DFT results

Compound; Symmetry; Method; Result
O7PbZr3; P2_1/m; r²SCAN; "electrons per atom (filled shells, Pb 6s) 1.8; band centre from the valence band top (filled shells, Pb 6s) -5.46 eV; electrons per atom (filled shells, Pb 6p) 0.9; band centre from the valence band top (filled shells, Pb 6p) -2.67 eV; electrons per atom (filled shells, Zr 4d) 1.8; band centre from the valence band top (filled shells, Zr 4d) -3.59 eV"
C3Nb2Zr; Immm; r²SCAN; "electrons per atom (filled shells, Zr 4d) 2.8; electrons per atom (filled shells, Nb 4d) 3.8; electrons per atom (filled shells, C 2p) 3.3; band centre from the Fermi level (filled shells, C 2p) -4.03 eV"